formula	symmetry	case	method	remark	result
ordered Sc0.25Al0.75N	#8	point defect Mg_i	r2SCAN meta-GGA	with the framework broken	binding energy Eb of one inserted Mg atom -5.19 eV
AlScY	#63	-	r2SCAN+rVV10	-	mean atomic volume 24 Å³/atom